Simulation summary

According to PET-MAD-S 1.6 (machine-learned potential), Hf2 N5 Nb1 Ta1 Zr1 (Imm2, orthorhombic) has a volume of the conventional unit cell of 227.9 Å³ and a number of formula units Z of 2.
At the GFN1-xTB (tight binding) level, Al4As3P (P-43m) shows a unit cell volume of 172.4 Å³, a number of formula units Z of 1 and a volume per atom of 21.55 Å³.
According to r2SCAN, In2 Y1 Zn1 (C2/m, monoclinic) has a conventional cell volume (Z = 2) of 179.0 Å³.
At the r2SCAN level, Ge1 Hf6 V2 (P6₃/mmc, hexagonal) shows a cell volume V (Z = 2) of 357.1 Å³ and a volume per atom of 19.84 Å³.
At the optB86b-vdW level, Ba1 Br1 F1 Pb1 Se1 (P4/nmm, tetragonal) shows a conventional cell volume (10 atoms) of 275.0 Å³.
At the revPBE+D3 level, Ag2 K1 S3 Sb1 (P1̄, triclinic) shows a unit-cell volume (Z = 4) of 655.8 Å³.
At the r²SCAN+rVV10 level, I4 In2 Li1 Na1 (P2/m, monoclinic) shows a unit cell volume of 281.7 Å³ and a number of formula units Z of 1.
At the r2SCAN level, Ge2 Mo2 W5 (I4/mmm, tetragonal) shows a cell volume V of 279.2 Å³, a number of atoms in the cell of 18 and a volume per atom of 15.51 Å³.
At the r2SCAN level, Ba1 Ge1 Ir2 Si1 (P4/nmm, tetragonal) shows a cell volume (Z = 2) of 208.8 Å³ and a volume per atom of 20.88 Å³.
At the MACE-MPA-0 (machine-learned potential) level, Hf2 O8 Ti1 Zr1 (P4̄2m, tetragonal) shows a unit-cell volume of 132.5 Å³ and a number of formula units Z of 1.
According to optPBE-vdW, Al8 As8 Ga1 In1 Sb2 (Pm, monoclinic) has a cell volume of 512.7 Å³ and a number of atoms in the cell of 20.
At the r²SCAN+rVV10 level, Al2 C7 N2 Si7 (P3m1, trigonal) shows a unit-cell volume (18 atoms) of 186.1 Å³.
At the PET-OMat-S (machine-learned potential) level, C1 Ge6 Si3 (R3m, rhombohedral) shows a conventional cell volume (hexagonal axes) of 610.7 Å³ and a number of formula units Z of 3.
At the HSE06+D3 level, 15R-zinc sulfide shows a unit cell volume (hexagonal axes) of 577.2 Å³ and a number of formula units Z of 15.
At the rev-vdW-DF2 level, H2 Mg2 O3 (P3̄m1, trigonal) shows a cell volume V of 59.97 Å³, a number of atoms in the cell of 7 and a volume per atom of 8.568 Å³.
At the LAK level, tungsten (W) shows a cell volume V (2 atoms) of 32.33 Å³ and a volume per atom of 16.17 Å³.
At the PET-OMAD-S+D3(BJ) (machine-learned potential) level, O3-lithium cobalt oxide shows a volume of the unit cell (hexagonal axes) of 92.28 Å³ and a number of formula units Z of 3.
At the r2SCAN level, Nb5C2 (C2/c) shows a volume of the conventional unit cell of 414.4 Å³, a number of atoms in the cell of 28 and a volume per atom of 14.80 Å³.
According to r2SCAN, InAl3Sb2As2 (Cm) has a cell volume (16 atoms) of 437.8 Å³ and a volume per atom of 27.36 Å³.
According to PBEsol, antifluorite Li2S (Fm-3m) has a unit cell volume (12 atoms) of 180.8 Å³.
At the r²SCAN+U+rVV10 level, CuCr₂O₇·2H₂O (P2₁/c, monoclinic) shows a volume of the unit cell (Z = 4) of 679.7 Å³.
According to r²SCAN+U, MnF2 (P-31m) has a volume of the unit cell (Z = 3) of 116.0 Å³.
According to r2SCAN, iridium (Ir) has a conventional cell volume of 56.86 Å³ and a number of atoms in the cell of 4.
At the r²SCAN+rVV10 level, Li1 Se2 Y1 (P3m1, trigonal) shows a unit cell volume (Z = 7) of 648.2 Å³.
At the r²SCAN+rVV10 level, olivine-type Mg₂SiS₄ shows a cell volume (28 atoms) of 554.1 Å³.
At the r2SCAN level, Bi2 Hf1 Rb1 Ta16 (P4mm, tetragonal) shows a unit cell volume (20 atoms) of 403.8 Å³.
According to r2SCAN, Au3 Mg1 (I4/mmm, tetragonal) has a unit cell volume of 276.3 Å³, a number of formula units Z of 4 and a volume per atom of 17.27 Å³.
At the r2SCAN level, Hg5 Mg3 S7 Se1 (P3m1, trigonal) shows a unit cell volume of 403.3 Å³ and a number of formula units Z of 1.
At the PBE level, scandium aluminate (ScAlO₃) (P4/mbm, tetragonal) shows a volume of the unit cell (Z = 2) of 96.29 Å³.
At the HSE06 level, As1 Li3 Se4 (I4̄2m, tetragonal) shows a unit cell volume of 382.7 Å³ and a number of atoms in the cell of 16.
According to r²SCAN+U, SrSCl (Immm) has a unit cell volume of 332.4 Å³ and a number of formula units Z of 4.
According to r2SCAN, CdSnSTe (P21/m) has a conventional cell volume (8 atoms) of 212.0 Å³.